Formula  Method  Remark  Result  observed
InSb(110)/CdTe(110)  r2SCAN+rVV10 with HSE06 band edges  -  valence offset (film less substrate) 0.735 eV  the interface of InSb with CdTe: valence band offset 0.87 eV (InSb's edge is the higher)
Pnma CaTiO3(010) on I4/mmm BaO2(001)  r2SCAN+rVV10 with HSE06 band edges  -  valence offset (film less substrate) -0.878 eV; conduction offset (film less substrate) -0.808 eV  -
Amm2 La4O4Se3(100) on P4/nbm BaAl2Te4(100), fit 2  r2SCAN+rVV10 with HSE06 band edges  -  valence offset (film less substrate) 0.0426 eV; conduction offset (film less substrate) 0.260 eV  -
Fm-3m RbI(110) on F-43m InP(110)  r2SCAN+rVV10 with HSE06 band edges  -  valence offset (film less substrate) -1.97 eV; conduction offset (film less substrate) 1.25 eV  -
BaTiSi3O9(0001)/Pb3O4(110)  r2SCAN+rVV10 with HSE06 band edges  -  valence offset (film less substrate) -1.69 eV; conduction offset (film less substrate) 1.64 eV  -
ZrS2(0001)/SrSb2O6(11-20)  r2SCAN+rVV10 with HSE06 band edges  -  valence offset (film less substrate) 1.96 eV; conduction offset (film less substrate) -1.23 eV  -
K2Se(111)/TeO3(01-12)  r2SCAN+rVV10 with HSE06 band edges  -  valence offset (film less substrate) 2.13 eV; conduction offset (film less substrate) 1.95 eV  -
LiCl(100)/Cs2Se3(010)  r2SCAN+rVV10 with HSE06 band edges  -  valence offset (film less substrate) -3.57 eV; conduction offset (film less substrate) 2.68 eV  -
Ba2SnO4(001)/BaCu2Se2(100)  r2SCAN+rVV10 with HSE06 band edges  -  valence offset (film less substrate) -1.87 eV; conduction offset (film less substrate) 0.866 eV  -
GaSb(110)/Gd2O3(110)  r2SCAN+rVV10 with HSE06 band edges  4f levels left out  valence offset (film less substrate) 2.46 eV; conduction offset (film less substrate) -2.32 eV  -
BeTe(100)/Ga2AsP(001) [zincblende (100)], coincidence cell 4  r2SCAN+rVV10 with HSE06 band edges  -  valence offset (film less substrate) -0.464 eV; conduction offset (film less substrate) 0.160 eV  -
MgO(100)/RbTmS2(0001)  r2SCAN+rVV10 with HSE06 band edges  4f levels left out  valence offset (film less substrate) -3.99 eV; conduction offset (film less substrate) -0.478 eV  -
hexagonal BN(0001)/CuGaSe2(101), coincidence cell 2  r2SCAN+rVV10 with HSE06 band edges  -  valence offset (film less substrate) -1.20 eV; conduction offset (film less substrate) 2.96 eV  -
Ba2ZrO4(001)/SiO2(001) [I-42d]  r2SCAN+rVV10 with HSE06 band edges  -  valence offset (film less substrate) 2.34 eV; conduction offset (film less substrate) -0.88 eV  -
In2Si2O7(110)/HfSe2(0001)  r2SCAN+rVV10 with HSE06 band edges  -  valence offset (film less substrate) -2.26 eV; conduction offset (film less substrate) 1.52 eV  -
OsAl2(001)/Ba2HfS4(001)  r2SCAN+rVV10 with HSE06 band edges  -  valence offset (film less substrate) 1.33 eV; conduction offset (film less substrate) 0.743 eV  -
P-4m2 InGaP2(112) [zincblende (110)] on I-42d AgInS2(110), fit 2  r2SCAN+rVV10 with dielectric-dependent hybrid r2SCAN band edges  not checked against measurements  valence offset (film less substrate) 0.58 eV; conduction offset (film less substrate) 0.72 eV  -
NiSi3P4(102)/Ca2Ga2O5(010)  r2SCAN+rVV10 with HSE06 band edges  -  valence offset (film less substrate) 3.21 eV; conduction offset (film less substrate) 0.12 eV  -
TiO2(110) [P42/mnm]/Si(111)  r2SCAN+rVV10 with HSE06 band edges  -  valence offset (film less substrate) -2.83 eV; conduction offset (film less substrate) -0.573 eV  the interface of Si with TiO2 (amorphous): conduction band offset 0.1 eV (TiO2's edge is the higher, film); the interface of Si with TiO2 (anatase): valence band offset 1 eV (Si's edge is the higher, film, amorphous interfacial layer present, temperature-dependent leakage current)
MgF2(110)/KCl(100)  r2SCAN+rVV10 with HSE06 band edges  -  valence offset (film less substrate) -3.47 eV; conduction offset (film less substrate) -0.430 eV  -
K2HgO2(001)/tetragonal PbTiO3(210)  r2SCAN+rVV10 with HSE06 band edges  -  valence offset (film less substrate) -1.08 eV; conduction offset (film less substrate) -0.66 eV  -
ZrS2(0001)/SiC(110) [F-43m], coincidence cell 3  r2SCAN+rVV10 with HSE06 band edges  -  valence offset (film less substrate) 0.703 eV; conduction offset (film less substrate) 0.150 eV  -
Fm-3m LiF(100) on R3m InSe(0001)  r2SCAN+rVV10 with HSE06 band edges  -  valence offset (film less substrate) -3.44 eV; conduction offset (film less substrate) 7.28 eV  -
CuAlTe2(110)/InAs(110), coincidence cell 3  HSE06  this method missed its lab check  valence offset (film less substrate) 0.05 eV; conduction offset (film less substrate) 1.87 eV  -